First-principles data

| crystal | space group | method | principal EFG component Vzz at the Mg site [×10²¹ V/m²] | asymmetry parameter of the electric field gradient at Mg | unsigned quadrupole coupling constant (QCC) of Mg [MHz] | highest-frequency Mg NQR line [MHz] | principal EFG component Vzz at the Co site [×10²¹ V/m²] | asymmetry parameter of the electric field gradient at Co |
|---|---|---|---|---|---|---|---|---|
| Mg2CoIrP2 | Ibam, no. 72 | r²SCAN | -1.77 | 0.12 | 8.52 | 2.55 | -1.83 | 0.11 |